With HSE06 hybrid DFT, we obtain for the Si(Hf)–Sr(Hf) center in monoclinic HfO2 (remark: some electrons of Si_Hf–Sr_Hf(-4) may be the host's own) a total magnetization for charge state q = -4 of 0 μB.
With HSE06 hybrid DFT, we obtain for the V(Sn) defect in α-SnO a total magnetization for charge state q = -2 of 0 μB.
With HSE06 hybrid DFT, we obtain for Al on Ga's site next to Fe on Ga's site in β-Ga2O3 in C2/m a total magnetization for charge state q = 0 of 5 μB and a total magnetization for charge state q = -1 of 4 μB.
Calculations on Hf on Al's site next to Zr on Al's site in wurtzite AlN in P63mc with HSE06 hybrid DFT yield a total magnetization for charge state q = +2 of 0 μB, a total magnetization for charge state q = +1 of 1 μB, a total magnetization for charge state q = 0 of 2 μB and a total magnetization for charge state q = -1 of 1 μB.
With HSE06 hybrid DFT, we obtain for the Si(Ga)–V(Zn) center in ZnGaInO4 in P2/m, #10 (ordered alloy structure) (remark: the host may rearrange around Si_Ga–v_Zn(+2); a lower state of Si_Ga–v_Zn(+2) may be missing) a total magnetization for charge state q = +2 of 1 μB.
With HSE06 hybrid DFT, we obtain for Cl on Te's site next to P on Te's site in zinc-blende CdTe in F-43m a total magnetization for charge state q = 0 of 0 μB.
With HSE06 hybrid DFT, we obtain for the V(Hf)–H(i) center in HfSiO4 in I4_1/amd, #141 (remark: the host may rearrange around v_Hf–H_i(+2)) a total magnetization for charge state q = +2 of 1 μB.
With HSE06 hybrid DFT, we obtain for the Bi(Si)–Sb(Si) center in Si-I a total magnetization for charge state q = +2 of 0 μB, a total magnetization for charge state q = +1 of 1 μB and a total magnetization for charge state q = 0 of 0 μB.
With HSE06 hybrid DFT, we obtain for Cl on O's site next to Hf on Zr's site in monoclinic ZrO2 in P21/c a total magnetization for charge state q = +1 of 0 μB, a total magnetization for charge state q = 0 of 1 μB and a total magnetization for charge state q = -1 of 0 μB.
With HSE06 hybrid DFT, we obtain for the F(O)–Si(Zn) center in wurtzite ZnO in P6_3mc, #186 a total magnetization for charge state q = +3 of 0 μB.
Calculations on the Zn(In) defect in c-In2O3 with HSE06 hybrid DFT (remark: the host may rearrange around Zn_In(+1)) yield a total magnetization for charge state q = +1 of 2 μB.
With HSE06 hybrid DFT, we obtain for Ta on Hf's site in HfZrO4 in Pc (an ordered alloy) (remark: some electrons of Ta_Hf(-4) may be the host's own) a total magnetization for charge state q = -4 of 1 μB.